Simulation summary

r2SCAN predicts that As1 Pt1 Sr1 in I4_1md has an electronic density of states N(EF) with SO coupling of 0.37 per eV per atom.

r2SCAN predicts that Co1 Ir5 Ta2 in Amm2 has an electronic density of states N(EF) with SO coupling of 0.35 per eV per atom and a cohesive energy with SOC of 7.09 eV per atom.

r2SCAN gives Ba1 In4 Pt4 in P4_2/nmc an electronic density of states N(EF) with SO coupling of 0.48 per eV per atom.

r2SCAN predicts that LaPtAuSn2 in P21/m has an electronic density of states N(EF) with SO coupling of 0.35 per eV per atom.

r2SCAN gives Ag1 Ir1 Sc1 Zr1 in F-43m an electronic density of states N(EF) with SO coupling of 0.79 per eV per atom.

r2SCAN predicts that Au3 Ba2 Cu1 Ga4 in P-4m2 has an electronic density of states N(EF) with SO coupling of 0.52 per eV per atom.

r2SCAN gives Hf1 Pd1 Ti1 in P4/nmm an electronic density of states N(EF) with SO coupling of 0.60 per eV per atom.

r2SCAN gives In2 Pt3 Sn2 in C2/m an electronic density of states N(EF) with SO coupling of 0.35 per eV per atom.

r²SCAN+rVV10 predicts that Ag2 Sn1 Te3 in Imm2 has an electronic density of states N(EF) with SO coupling of 0.09 per eV per atom.

r2SCAN predicts that Co1 Ta1 V1 in Amm2 has an electronic density of states N(EF) with SO coupling of 0.89 per eV per atom and a cohesive energy with SOC of 5.76 eV per atom.

r2SCAN predicts that Ga1 Pt1 Y1 in Pnma has an electronic density of states N(EF) with SO coupling of 0.51 per eV per atom.

r2SCAN gives Ir3 La2 Sb4 in Pnma an electronic density of states N(EF) with SO coupling of 0.58 per eV per atom.

r²SCAN+rVV10 gives Ba2CoIr in R3m an electronic density of states N(EF) with SO coupling of 0.43 per eV per atom.

r2SCAN predicts that Al4 Ir5 Mn1 in P4/mmm has an electronic density of states N(EF) with SO coupling of 0.15 per eV per atom and a cohesive energy with SOC of 5.86 eV per atom.

r2SCAN gives Al1 B1 W2 in P6_3/mmc an electronic density of states N(EF) with SO coupling of 0.47 per eV per atom and a cohesive energy with SOC of 6.37 eV per atom.

r²SCAN+rVV10 predicts that La1 Se1 Sn1 in P4/nmm has an electronic density of states N(EF) with SO coupling of 0.51 per eV per atom.

r²SCAN+rVV10 predicts that BaSrIr2Si2 in P4mm has an electronic density of states N(EF) with SO coupling of 0.48 per eV per atom.

r2SCAN gives Cr1 Cu1 O6 Te1 in P4_2nm an electronic density of states N(EF) with SO coupling of 0.36 per eV per atom.

r2SCAN predicts that Ca1 Ga1 Mg1 Pt2 in I-4m2 has an electronic density of states N(EF) with SO coupling of 0.35 per eV per atom.

r2SCAN predicts that Ir2 Pt1 V3 in Imma has an electronic density of states N(EF) with SO coupling of 0.76 per eV per atom and a cohesive energy with SOC of 5.90 eV per atom.

r2SCAN gives Co4 Pt1 in Imma an electronic density of states N(EF) with SO coupling of 0.65 per eV per atom and a cohesive energy with SOC of 4.77 eV per atom.

r2SCAN predicts that Ag1 La5 Sn2 in I4/mmm has an electronic density of states N(EF) with SO coupling of 1.02 per eV per atom.

r2SCAN gives Ca1 Pt2 Si2 Zn1 in P-3m1 an electronic density of states N(EF) with SO coupling of 0.29 per eV per atom and a cohesive energy with SOC of 4.62 eV per atom.

r²SCAN+U predicts that Au3 Ni4 O12 Y1 in Im-3 has an electronic density of states N(EF) with SO coupling of 0.18 per eV per atom.